1. Zn2Si2BN5 (P21): derived from the RPA on formation and cohesion (on PBEsol's orbitals) RPA-calculated energy of formation per atom of nitrogen -1.65 eV
2. LiCaN (Pnma): derived from the RPA on formation and cohesion (on PBEsol's orbitals) RPA-calculated energy of formation per atom of nitrogen -2.09 eV